[RPBE] (001) Fe3Se4 surface (C2/m), slab: large: DFT-RPBE adsorption energy E_ads of C = 3.37 eV, DFT-RPBE adsorption energy E_ads of O = -0.13 eV, difference in energy of adsorption (C minus O) at the GGA-RPBE level = 3.50 eV